{"formula": "LaC2IO6", "sg": "C2/c, #15", "case": "absolute temperature 300 K", "xc": "r²SCAN", "100 × F_cubic/F_harmonic at classical thermal displacements": 12}
{"formula": "SrBi2As2", "sg": "R-3m, #166", "xc": "r2SCAN+rVV10", "formation energy [eV atom⁻¹]": -0.43}